Task: estimate the DFT-r2SCAN result for GaSc2YN4 (space group Pm) (constrained to the YIn2GaN4 lattice).
Answer: lowest optical phonon at the zone centre (negative if imaginary) 115.1 cm⁻¹

Task: estimate the DFT-r2SCAN result for ZrHfO (space group P21/c).
Answer: elastic constant (C46) 1.1 GPa

Q: What does DFT-r2SCAN give for Ga2Co3Ta (space group P-3m1)?
A: The reflectance (450 nm) is 48 %, the reflectance (550 nm) is 48 %, the reflectance (633 nm) is 50 % and the reflectance (650 nm) is 50 %.

Q: What does r2SCAN+rVV10 give for C14H20N2O2 (space group P21)?
A: The energy of formation is -0.18 eV per atom.

Task: estimate the DFT-r2SCAN result for La3Ir3O11 (space group Pn-3).
Answer: bulk modulus 161 GPa

Task: estimate the rMGGAC result for Al2BaS2Se2 (space group Cccm) (remark: doubtful).
Answer: mean electron mass 0.67 electron masses

Q: What does PET-OMAD-S (machine-learned potential) give for B on the Sn site in kesterite-type SnZnCu2Se4 (sublattice concentration 1/4)?
A: The substitution energy is 1.15 eV.

Q: What does DFT-r2SCAN give for the (001) surface of Ag8Al (space group I4/mmm) (8.1 Å film)?
A: The mean distance to the nearest neighbour is 2.811 Å, the distance between the film's outermost nuclei is 6.106 Å and the shortest distance between two atoms is 2.800 Å.

Q: What does DFT-r2SCAN give for YMn3Si2 (space group C2/m)?
A: The elastic constant (C44) is 73.1 GPa, the elastic constant (C55) is 73.4 GPa, the elastic constant (C66) is 86.8 GPa, the elastic constant (C15) is -17.2 GPa, the elastic constant (C25) is 17.5 GPa and the elastic constant (C35) is 11.0 GPa.

Task: estimate the r2SCAN+U result for V2Ga3Y3O12 (space group C2/c).
Answer: mean Bader charge (Y) 2.28 e, mean Bader charge (Ga) 1.90 e, mean Bader charge (V) 1.98 e and mean Bader charge (O) -1.37 e

Q: What does DFT-r2SCAN give for CoVGe (space group Pnma)?
A: The nearest neighbours (Co–Ge) is 2.30 Å and the nearest neighbours (V–Ge) is 2.58 Å.

Q: What does DFT-r2SCAN give for Al2Sr2TlF11 (space group I4/mmm)?
A: The field gradient Vzz (Tl) is -3.89 ×10²¹ V/m², the field gradient's asymmetry (Tl) is 0.00, the field gradient Vzz (Sr) is -1.04 ×10²¹ V/m², the field gradient's asymmetry (Sr) is 0.00, the quadrupole coupling size (Sr) is 7.66 MHz and the highest NQR line (Sr) is 1.28 MHz.

Q: What does DFT-r2SCAN give for Sn2AuPd3La2(0001) surface (space group P3m1) (half a plane of Au termination above Sn)?
A: The work function is 4.47 eV.

Task: estimate the DFT-r2SCAN result for the (001) surface of Ba2Nd2Co4O11 (space group Pmmm) (ending in Co2O3 over 2 O and, on the other side, ending in 2 O over Ba).
Answer: mean surface energy 1.09 J/m² and mean tensile surface stress averaged over directions 1.7 N/m

Task: estimate the r2SCAN+rVV10 result for C4H12O3Si (space group P21/c).
Answer: field gradient Vzz (Si) -0.84 ×10²¹ V/m² and field gradient's asymmetry (Si) 0.19

Q: What does r2SCAN+rVV10 give for YCa5Se6 (space group C2/m)?
A: The field gradient Vzz (Y) is 0.05 ×10²¹ V/m² and the field gradient's asymmetry (Y) is 0.48.

Task: estimate the DFT-r2SCAN result for In9Rh4Y11 (space group Cmmm).
Answer: surface energy of the lowest termination of the easiest face 1.01 J/m²

Task: estimate the DFT-r2SCAN result for Sr4ZnGa (space group P-1).
Answer: electrons per atom (filled shells, Zn 3d) 10, band centre from the Fermi level (filled shells, Zn 3d) -7.23 eV, electrons per atom (filled shells, Ga 4s) 1.7, band centre from the Fermi level (filled shells, Ga 4s) -5.66 eV, electrons per atom (filled shells, Ga 4p) 3.6 and band centre from the Fermi level (filled shells, Ga 4p) -0.92 eV

Task: estimate the HSE06 + SOC result for the AlAs/ZnSe heterojunction (substrate: AlAs(110)) (remark: this method failed a lab check: barrier for electrons).
Answer: electron barrier from the first layer into the second -0.208 eV

Q: What does DFT-r2SCAN give for MoBe3N4(110) surface (space group Pmn21)?
A: The surface energy is 1.06 J/m².

Task: estimate the DFT-r2SCAN result for Ir4Ti4Zr5 (space group I4/m).
Answer: interband ε2 (3 eV) 15 and interband ε2 (5 eV) 12

Task: estimate the r2SCAN+U result for Zn2MnTa2O8 (space group C2/c) (at 300 K).
Answer: lattice thermal conductivity 4.1 W/(m K), isotopically pure lattice thermal conductivity 4.1 W/(m K), lattice thermal conductivity in 100 nm grains 2.8 W/(m K), lattice thermal diffusivity 1.5 mm²/s, isochoric heat capacity 2.78 MJ/(m³ K) and heat capacity weighted anharmonic linewidth percent of frequency 2.6

Q: What does DFT-r2SCAN give for LaScGe2 (space group Pnma)?
A: The volume is 23.4 Å³ per atom.

Q: What does r2SCAN + SOC give for mobile holes (h⁺) in ordered CdTe0.25Se0.25S0.5 (space group I-42m) (remark: The undoped crystal's own electrons and holes change the coefficient by 10 μV/K or more up to 10¹⁸ per cm³ at 900 K, and the second set's often at heavier doping and lower temperature too. Those values hang on the gap, and on giving electrons and holes the same relaxation time. r2SCAN usually makes a gap too narrow. HSE06 gives these bands a gap of 1.44 eV)?
A: The Seebeck coefficient at 900 K (doping 1e+18 per cm³) is 667 μV/K, the Seebeck coefficient at 900 K (doping 1e+19 per cm³) is 493 μV/K, the Seebeck coefficient at 900 K (doping 1e+20 per cm³) is 303 μV/K and the Seebeck coefficient at 900 K (doping 1e+21 per cm³) is 145 μV/K.

Q: What does DFT-r2SCAN give for AlZn2Sr (space group Pnma)?
A: The quadrupole coupling size (Al) is 4.44 MHz and the highest NQR line (Al) is 1.18 MHz.

Task: estimate the DFT-PBEsol result for B2 NiAl (space group Pm-3m).
Answer: longitudinal speed of sound in a polycrystal 6.783 km/s, transverse speed of sound in a polycrystal 3.591 km/s and elastic Debye temperature 525.3 K

Q: What does DFT-r2SCAN give for ordered LaAu2Ga1.5Al0.5 (space group P-4m2)?
A: The shear modulus is 36.5 GPa, the Young's modulus is 97.9 GPa, the Poisson ratio is 0.34, the density is 10.4 g/cm³, the hydrostatic bulk modulus is 103 GPa and the universal anisotropy index is 0.58.

Q: What does rVV10 give for SnTe2 (space group R-3m)?
A: The volume is 33.1 Å³ per atom.

Q: What does DFT-r2SCAN give for Ti4CN (space group P21/c)?
A: The electron phonon coupling lambda is 0.35, the three lowest branches share of lambda is 12 %, the superconducting temperature is 0.17 K, the superconducting temperature anisotropic is 0.20 K, the superconducting temperature by McMillan's formula is 0.19 K and the superconducting temperature by Allen and Dynes formula is 0.19 K.

Q: What does r2SCAN+D3(BJ) give for O on the S site (site 3 of 4) in ordered TaW0.5Mo0.5S4 (space group Imm2) (sublattice concentration 1/16)?
A: The substitution energy is -1.97 eV.

Q: What does r2SCAN+U+rVV10 give for TiRbBr3(011) surface (space group P-1) (RbBr termination above 2 Br)?
A: The surface energy is 0.17 J/m².

Q: What does r2SCAN+rVV10 give for SrPb5Te6 (space group C2/m)?
A: The band centre from the valence band top (filled shells, Te 5p) is -1.74 eV.